amorphous Hf0.59Zr0.34Si0.07O2; r²SCAN+rVV10 (remark: a learned potential made the glass); density 7.728 g/cm³; Young's modulus 150.874 GPa; mean coordination of the cations 6.305; mean bond length 2.096 Å; formation energy -3.645 eV/atom
SrCa3IrO6 in C2, #5; HSE; sizes of the largest moments within atomic spheres (Ir) 0.51 μB
double half-Heusler Ti2Ni2InSb, valence-band holes; r²SCAN+SOC (remark: The undoped crystal's own electrons and holes change the coefficient by 10 μV/K or more up to 10¹⁹ per cm³ at 600 K and up to 10²⁰ at 900 K, and the second set's often at heavier doping and lower temperature too. Those values, of which some even have their sign reversed, hang on the gap, and on giving electrons and holes the same relaxation time. HSE06 gives these bands a gap of 0.60 eV); highest power factor over relaxation time (300 K) 24 ×10¹⁰ W/(m K² s); highest power factor over relaxation time (600 K) 45 ×10¹⁰ W/(m K² s); highest power factor over relaxation time (900 K) 51 ×10¹⁰ W/(m K² s)
Lu3BC3 in Cmcm, #63, valence-band holes; r²SCAN+SOC (remark: The undoped crystal's own electrons and holes change the coefficient by 10 μV/K or more up to 10²¹ per cm³ at 300 K, up to 10²¹ at 600 K and up to 10²¹ at 900 K, and the second set's often at heavier doping and lower temperature too. Those values, of which some even have their sign reversed, hang on the overlap, and on giving electrons and holes the same relaxation time. r2SCAN can close a real gap); Seebeck coefficient at 600 K (doping 1e+18 per cm³) -6 μV/K; Seebeck coefficient at 600 K (doping 1e+19 per cm³) -6 μV/K; Seebeck coefficient at 600 K (doping 1e+21 per cm³) 3 μV/K
YRuIrGa2 in I-4m2, #119; r²SCAN; nearest neighbours (Ir–Ga) 2.44 Å; nearest neighbours (Ru–Ga) 2.44 Å; nearest neighbours (Y–Ru) 3.21 Å
Rb2MnI5Br in I4mm, #107; HSE03; calculated band gap 0.00 eV
Ti3WNi2 in P4/mmm; r²SCAN; field gradient Vzz (W) 26.2 ×10²¹ V/m²; field gradient's asymmetry (W) 0.00; field gradient Vzz (Ni) -1.80 ×10²¹ V/m²; field gradient's asymmetry (Ni) 0.00; quadrupole coupling size (Ni) 7.07 MHz; highest NQR line (Ni) 3.53 MHz
Ru5Rh3 in Pmm2, #25; r²SCAN; resistivity at 300 K of a square wire 8 nm wide in r2SCAN, with any correction for spin-orbit coupling 14.4 μΩ cm; Drude lifetime of the electrons at 300 K in r2SCAN, with any correction for spin-orbit coupling 9.3 fs; phonon-limited resistivity at 77 K by Ziman's formula in r2SCAN, with any correction for spin-orbit coupling 1.34 μΩ cm; plasma energy in r2SCAN, with any correction for spin-orbit coupling 6.71 eV; rise of the phonon-limited resistivity with temperature at 300 K 0.378 % per K; ratio of the highest to the lowest resistivity by direction in r2SCAN, with any correction for spin-orbit coupling 1.43